Computed values

1. Cr2Ti5O13 (chromium titanium oxide) (space group No. 2): r2SCAN+U net magnetic moment μ 0.0 Bohr magnetons per atom
2. ZrBe2 intermetallic (space group No. 191): r2SCAN net magnetic moment μ 0.0 Bohr magnetons per atom
3. Np2Rh3Ir3 intermetallic (space group No. 47): r2SCAN net magnetic moment μ 0.0 Bohr magnetons per atom
4. Sc6MnNi intermetallic (space group No. 160): r2SCAN net magnetic moment μ 0.0 Bohr magnetons per atom
5. Sn16Sb(BF4)7F28 (space group Cm): r2SCAN+rVV10 net magnetic moment μ 0.0 Bohr magnetons per atom
6. Sn3O4 (tin oxide) (space group No. 29): r2SCAN+rVV10 net magnetic moment μ 0.0 Bohr magnetons per atom
7. Ca2YRe2Co2Si4 (space group I-4m2): r2SCAN net magnetic moment μ 0.0 Bohr magnetons per atom
8. K3Y2NpTe6 (potassium yttrium neptunium telluride) (space group No. 12): r2SCAN+rVV10 net magnetic moment μ 0.3 Bohr magnetons per atom